| formula | symmetry | method | result |
|---|---|---|---|
| Ni3Si | Pm-3m | DFT (PBEsol) | conventional cell volume (Z = 1) 41.48 Å³ |
| zircon-type VEuO₄ | - | PBE0 | unit-cell volume 332.6 Å³; number of atoms in the cell 24 |
| rhombohedral GaGdO₃ | R3̄c | DFT (PBE) | unit cell volume (hexagonal axes, Z = 6) 347.3 Å³ |
| CsLi4F5 | F-43m | hybrid DFT (HSE06) | unit cell volume 546.8 Å³; number of atoms in the cell 40 |
| tetragonal ScP₂S₄I | P4/mmm | DFT (PBEsol) | unit cell volume 191.6 Å³; number of formula units Z 1 |
| Sr7Ge2Te2S7 | Pmn21 | DFT (r2SCAN) | cell volume V 1990 Å³; number of atoms in the cell 72 |
| cubic Pd₇Te | Fm3̄m | r²SCAN+rVV10 | conventional cell volume (Z = 4) 495.7 Å³; volume per atom 15.49 Å³ |
| monoclinic TaNa₃F₈ | C2/c | DFT (r2SCAN) | cell volume (48 atoms) 580.8 Å³ |
| trigonal Hf₆CO₂ | P3̄1m | DFT (r2SCAN) | unit-cell volume (9 atoms) 140.0 Å³ |
| monoclinic Ca₅BaO₆ | C2/m | MACE-MPA-0 (machine-learned potential) | unit cell volume (Z = 2) 370.8 Å³; volume per atom 15.45 Å³ |
| orthorhombic Be₃Pd₂Y | Amm2 | DFT (r2SCAN) | unit cell volume 168.2 Å³; number of formula units Z 2; volume per atom 14.02 Å³ |
| BaPd2Pt2Ag | Imm2 | DFT (PBEsol) | unit-cell volume (Z = 2) 224.5 Å³ |
| NaAlAsI | Fmmm | DFT (PBE) | unit cell volume (32 atoms) 897.9 Å³ |
| Cu2ZnSiO4 | P-3m1 | rigid-ion Morse (force field) | cell volume V (8 atoms) 86.61 Å³; volume per atom 10.83 Å³ |
| monoclinic Sn₂AgCu₃Y₄ | Cm | HISS | cell volume V 443.0 Å³; number of formula units Z 2 |
| LiMn2AgAs2 | P4222 | DFT (r2SCAN) | unit-cell volume 225.6 Å³; number of formula units Z 2; volume per atom 18.80 Å³ |